DFT results

With r²SCAN+rVV10, we obtain for Cd2Ir4B3 (#164) (remark: the magnetic order is undecided) a total spin moment per formula unit of 0.66 μB.
Calculations on Fe2Ni (P-3m1) with DFT-LDA yield a total magnetic moment of 5.65 μB per formula unit.
Calculations on VPt3 (P63/mmc) with r2SCAN meta-GGA (remark: doubtful: two programs disagree under PBEsol; other calculations of this phase find no net moment) yield a magnetic moment of 1.14 μB/formula unit.
With DFT (PBEsol), we obtain for Sr2GaIrAsO3 (P4/nmm) a magnetic moment of 0.00 μB per formula unit.
With r2SCAN meta-GGA, we obtain for CoNaGe2O6 (#21) a magnetic moment of 0.00 μB/formula unit.
With r2SCAN meta-GGA, we obtain for Cr3MnAl2 (P4mm) a net magnetic moment per f.u. of 0.7 Bohr magnetons.
Calculations on CrHfB4 (#55) with r2SCAN meta-GGA yield a magnetic moment of 1.24 μB/formula unit.
Calculations on Sc3VO4Cl4 (Fmm2) with BEEF-vdW (remark: another spin order may be lower) yield a magnetic moment per formula unit of 2.00 μB.
With r²SCAN+rVV10, we obtain for SnPtS (#29) a total spin moment of 0.00 μB/formula unit.
With r2SCAN meta-GGA, we obtain for AlSi2O8P (#1) a total magnetic moment per formula unit of 0.00 μB.
Calculations on PdSr2 (#62) with r2SCAN meta-GGA yield a magnetic moment per formula unit of 0.00 μB.
With r²SCAN+rVV10, we obtain for Sc2GeAs (#63) a total spin moment of 0.00 μB per formula unit.
With r²SCAN+rVV10, we obtain for tetradymite-type Sb2Te2Se a total magnetic moment of 0.00 μB per formula unit.
Calculations on InRhRuSb4 (#99) with r²SCAN+rVV10 yield a magnetic moment per formula unit of 0.00 μB.
Calculations on ScO2H (#166) with r2SCAN meta-GGA yield a net moment of 0.00 μB/formula unit.
With DFT-LDA, we obtain for CoAuCu4 (Pmmm) (remark: another spin order may be lower) a magnetic moment of 1.40 μB/formula unit.
Calculations on ferrous fluoride (FeF2) (#60) with r2SCAN meta-GGA (remark: not the ground state) yield a total magnetic moment of 4.00 μB/formula unit.
With r2SCAN meta-GGA, we obtain for KNi2As2 (P-3m1) a total magnetic moment per formula unit of 0.00 μB.
With r2SCAN meta-GGA, we obtain for LiLu3Cu2S6 (P31m) a total spin moment per formula unit of 0.00 μB.
Calculations on TlTa7Te2 (#123) with r²SCAN+rVV10 yield a total spin moment of 0.00 μB per formula unit.
With r²SCAN+rVV10, we obtain for Au2K4O (#139) a total spin moment of 0.00 μB/formula unit.
With HSE06 hybrid DFT, we obtain for calcium metavanadate (CaV2O6) (#107) a magnetic moment of 0.00 μB per formula unit.
Calculations on FeOsB4 (Pmn21) with r2SCAN meta-GGA yield a total spin moment per formula unit of 0.00 μB.
With r2SCAN meta-GGA, we obtain for Co8Al3B (P422) (remark: another spin order may be lower) a magnetic moment per formula unit of 11.46 μB.